Simulation summary

crystal	space group	theory	result
Sn3SeS2	Immm, orthorhombic	r2SCAN+rVV10	cell volume V 300.4 Å³; number of formula units Z 2
NiPt3Si8	Pm-3m, cubic	r²SCAN	unit cell volume (Z = 1) 183.2 Å³
CsRbAg6Te4	C2/m, monoclinic	rev-vdW-DF2	volume of the unit cell 881.8 Å³; number of atoms in the cell 24
Hf2CrN3	Immm	HSE06	volume of the unit cell 131.6 Å³; number of formula units Z 2
HfTi2PdNi3P4	Pm, monoclinic	HSE06	cell volume 154.7 Å³; number of formula units Z 1
calcite CaCO3	-	MACE-MPA-0 (machine-learned potential)	unit-cell volume (hexagonal axes) 378.5 Å³; number of formula units Z 6
Mg2Ag2Ga	Cmc21	r²SCAN	conventional cell volume (20 atoms) 364.2 Å³
γ-WO3	-	r²SCAN	cell volume V 430.6 Å³; number of atoms in the cell 32
GdAg15Al7[BO3(OH)](BO4)7	P1, triclinic	HSEsol	volume of the conventional unit cell (Z = 1) 680.3 Å³
NiAs-type BeTe	P63/mmc	SCAN	unit cell volume (4 atoms) 76.39 Å³
LuAgNF	R3m, rhombohedral	PET-MAD-S 1.6+D3(BJ) (machine-learned potential)	unit cell volume (hexagonal axes) 174.5 Å³; number of atoms in the cell 12
SrZnO2	R-3m, rhombohedral	SevenNet-0 (machine-learned potential)	unit cell volume (hexagonal axes) 236.5 Å³; number of atoms in the cell 12